First-principles data

r2SCAN with the coupling to phonons gives OsRhAs2 in No. 11 a Sommerfeld coefficient γ in r2SCAN of 4.17 mJ/(mol K²).

r2SCAN with the coupling to phonons gives LaSiH in Cmcm a Sommerfeld coefficient γ in r2SCAN of 1.40 mJ/(mol K²).